* fluor-topaz (Al2SiO4F2), (0 1 0) surface plane, F termination above AlO, from the bulk band edges: r2SCAN meta-GGA surface electron affinity χ 3.1 eV